r2SCAN run on Na2Mg(CO3)2 (space group R-3), (01-12) surface, ending in O over Na finished: surface energy = 0.64 J/m²